We ran r²SCAN on tetragonal In₂AuSc (space group I4/mmm) and found that its number of 3d electrons per scandium atom in filled states is 1.9, its occupied Sc 3d band centre relative to EF is -2.05 eV, its number of 5d electrons per gold atom in filled states is 9.6, its occupied Au 5d band centre relative to EF is -5.13 eV, its number of 5s electrons per indium atom in filled states is 1.2 and its occupied In 5s band centre relative to EF is -5.79 eV.